According to r2SCAN meta-GGA, Zr2FeNiSb2 (space group R3m) has a unit cell volume (hexagonal axes) of 339.3 Å³, a number of formula units Z of 3 and a volume per atom of 18.85 Å³.
At the PET-OMat-S (machine-learned potential) level, ZnCd<sub>5</sub>Se<sub>6</sub> (space group P31m) shows a unit cell volume (12 atoms) of 345.2 Å³ and a volume per atom of 28.77 Å³.